First-principles data

With r2SCAN+rVV10, we obtain for glassy Ge<sub>22.7</sub>Ti<sub>10.7</sub>O<sub>66.7</sub> (remark: a learned potential made the glass) a density ρ of 3.752 g/cm3, a modulus of elasticity of 59.003 GPa, an average coordination number of the cations of 4.365, an average bond length of 1.789 Å and a formation energy of -2.197 eV per atom. Calculations on SnTeSe (Pnma, #62) with r2SCAN+rVV10 yield a density ρ of 5.65 g/cm3. With rVV10, we obtain for Mo<sub>2</sub>Pt<sub>2</sub>Se<sub>5</sub>Te<sub>3</sub> (P3m1, #156) a density ρ of 7.865 g/cm3, an average nearest-neighbour interatomic distance of 2.647 Å, a lattice parameter along the a axis of 3.728 Å, a c of 23.85 Å and a mean distance between the molybdenum site and the 6 closest atoms of 2.716 Å. Calculations on BaCaBiTaO<sub>6</sub> (R3, #146) with r²SCAN yield a density ρ of 7.320 g/cm3, an average nearest-neighbour interatomic distance of 2.122 Å, a lattice parameter along the a axis of 5.983 Å, a c of 14.56 Å and a mean distance between the tantalum site and the 6 closest atoms of 2.008 Å. Experiment gives Te2SeO7 (Pmn21) a density of 4.82 g/cm³ (directly measured density, not X-ray). With r2SCAN+rVV10, we obtain for Te<sub>2</sub>SeO<sub>7</sub> (Pmn2<sub>1</sub>, #31) a density ρ of 4.92 g/cm3, a decomposition energy (negative if stable) of 37 meV/atom and a cohesive energy per atom of 3.70 eV per atom. Calculations on CoPt<sub>2</sub>B<sub>2</sub> (R-3m, #166) with r²SCAN yield a density ρ of 13.73 g/cm3, a decomposition energy (negative if stable) of 202 meV/atom and a N(E<sub>F</sub>) of 0.57 per eV per atom. Calculations on Ru3Ge (P63/mmc) with r²SCAN yield a density ρ of 11.27 g/cm3, a decomposition energy (negative if stable) of 251 meV/atom, a cohesive energy per atom of 5.58 eV per atom and a N(E<sub>F</sub>) of 0.66 per eV per atom. Calculations on glassy Si<sub>21.4</sub>La<sub>7.5</sub>Y<sub>6.8</sub>O<sub>64.3</sub> with a learned potential yield a density ρ of 3.770 g/cm3, an atom density of 69.328 atoms/nm³ and an average coordination number of the cations of 5.137. Calculations on Ag4Cu5O10 (C2/m) with r²SCAN yield a density ρ of 6.62 g/cm3, a decomposition energy (negative if stable) of 58 meV/atom, a cohesive energy per atom of 3.58 eV per atom and a N(E<sub>F</sub>) of 0.34 per eV per atom. With r²SCAN, we obtain for Cr<sub>3</sub>Al (Pm-3n, #223) a density ρ of 6.399 g/cm3, an average nearest-neighbour interatomic distance of 2.348 Å, a lattice parameter along the a axis of 4.562 Å and a mean distance between the aluminum site and the 12 closest atoms of 2.550 Å. With r²SCAN, we obtain for BaRuIn<sub>3</sub> (Pm-3m, #221) a density ρ of 6.94 g/cm3, a decomposition energy (negative if stable) of 63 meV/atom, a cohesive energy per atom of 3.50 eV per atom and a N(E<sub>F</sub>) of 0.55 per eV per atom. With r²SCAN, we obtain for ordered Ge<sub>0.25</sub>Si<sub>0.75</sub>C (I-42m, #121) a density ρ of 3.97 g/cm3, a decomposition energy (negative if stable) of 94 meV/atom and a cohesive energy per atom of 6.17 eV per atom. Calculations on Ca<sub>2</sub>Au<sub>4</sub>Zn<sub>3</sub>Ga (P-4m2, #115) with r²SCAN yield a density ρ of 9.34 g/cm3. Calculations on TiNi<sub>7</sub> (P-6m2, #187) with r²SCAN yield a density ρ of 8.68 g/cm3, a decomposition energy (negative if stable) of 87 meV/atom, a cohesive energy per atom of 4.80 eV per atom and a N(E<sub>F</sub>) of 1.48 per eV per atom. In experiments on Mg2SnO4 (Fd-3m), the density is 4.74 g/cm³. With r²SCAN, we obtain for inverse spinel magnesium orthostannate (Imma, #74) a density ρ of 4.76 g/cm3, a decomposition energy (negative if stable) of 10 meV/atom and a cohesive energy per atom of 5.08 eV per atom. With r²SCAN, we obtain for non-crystalline W<sub>4</sub>Si (remark: a learned potential made the glass) a density ρ of 16.3 g/cm3. Calculations on Ag<sub>6</sub>Cd<sub>3</sub>Sb<sub>4</sub>Se<sub>9</sub>S<sub>3</sub> (R3, #146) with r²SCAN yield a density ρ of 6.11 g/cm3, a decomposition energy (negative if stable) of 73 meV/atom and a cohesive energy per atom of 2.78 eV per atom. Calculations on VAlB<sub>4</sub> (Immm, #71) with r²SCAN yield a density ρ of 4.12 g/cm3, a decomposition energy (negative if stable) of 22 meV/atom, a cohesive energy per atom of 5.90 eV per atom and a N(E<sub>F</sub>) of 0.21 per eV per atom. With r²SCAN, we obtain for Hg4SeS3 (P-43m) a density ρ of 7.55 g/cm3, a decomposition energy (negative if stable) of 28 meV/atom, a cohesive energy per atom of 1.87 eV per atom and a N(E<sub>F</sub>) of 0.00 per eV per atom. Calculations on ZnGa2Ge2O8 (Cmce) with r²SCAN yield a density ρ of 5.82 g/cm3, a decomposition energy (negative if stable) of 71 meV/atom and a cohesive energy per atom of 4.75 eV per atom. With r2SCAN+U, we obtain for LiCrSi<sub>2</sub>O<sub>6</sub> (C2/c, #15) a density ρ of 3.43 g/cm3 and a decomposition energy (negative if stable) of -8 meV/atom. With r2SCAN+rVV10, we obtain for glassy germanium-arsenic-selenium (24 at.% Ge, 37 at.% As and 39 at.% Se) (remark: a learned potential made the glass) a density ρ of 4.57 g/cm3. With r2SCAN+D3(BJ), we obtain for MoSnS<sub>2</sub>Se<sub>2</sub> (P-6m2, #187) a density ρ of 5.615 g/cm3, an average nearest-neighbour interatomic distance of 2.571 Å, a lattice parameter along the a axis of 3.448 Å, a c of 12.54 Å and a mean distance between the molybdenum site and the 6 closest atoms of 2.476 Å. Calculations on Pb<sub>6</sub>S<sub>2</sub>Te<sub>3</sub>Se (Amm2, #38) with HSE06 yield a density ρ of 7.776 g/cm3, an average nearest-neighbour interatomic distance of 2.988 Å, a lattice parameter along the a axis of 6.309 Å, a unit-cell parameter b of 6.308 Å, a c of 18.99 Å and an average distance d<sub>avg</sub> from Se to the 6 nearest atoms of 3.180 Å. Calculations on VNi<sub>12</sub>AuZn<sub>2</sub> (I4/mmm, #139) with r²SCAN yield a density ρ of 9.95 g/cm3, a decomposition energy (negative if stable) of 50 meV/atom, a cohesive energy per atom of 4.27 eV per atom and a N(E<sub>F</sub>) of 0.73 per eV per atom. With PBEsol, we obtain for antiperovskite Ni<sub>3</sub>InN a density ρ of 9.09 g/cm3, a decomposition energy (negative if stable) of -20 meV/atom and a N(E<sub>F</sub>) of 0.34 per eV per atom. Calculations on Y<sub>2</sub>PtAl (Amm2, #38) with PBEsol yield a density ρ of 7.238 g/cm3, an average nearest-neighbour interatomic distance of 2.742 Å, a lattice parameter along the a axis of 3.883 Å, a unit-cell parameter b of 4.272 Å, a c of 11.06 Å and a mean distance between the yttrium site and the 7 closest atoms of 3.082 Å. Calculations on LaBiScO<sub>2</sub> (Cmcm, #63) with r²SCAN (remark: elastically unstable) yield a density ρ of 6.85 g/cm3. Calculations on Lu3AlC3 (Pnma) with r²SCAN yield a density ρ of 9.69 g/cm3, a decomposition energy (negative if stable) of 49 meV/atom and a cohesive energy per atom of 6.14 eV per atom. Calculations on ordered Hg<sub>0.25</sub>Zn<sub>0.75</sub>Te (P-43m, #215) with r2SCAN+rVV10 yield a density ρ of 6.35 g/cm3, a decomposition energy (negative if stable) of 10 meV/atom and a cohesive energy per atom of 2.41 eV per atom. With r²SCAN, we obtain for Ca<sub>2</sub>MoCu (Pmc2<sub>1</sub>, #26) a density ρ of 3.58 g/cm3, a decomposition energy (negative if stable) of 75 meV/atom, a cohesive energy per atom of 3.41 eV per atom and a N(E<sub>F</sub>) of 0.73 per eV per atom. Measurements on HfP2O7 (Pa-3) find a density of 4.278 g/cm³ (X-ray). Calculations on hafnium pyrophosphate (HfP<sub>2</sub>O<sub>7</sub>) (P2<sub>1</sub>/c, #14) with r²SCAN yield a density ρ of 3.96 g/cm3, a decomposition energy (negative if stable) of -117 meV/atom and a cohesive energy per atom of 6.19 eV per atom.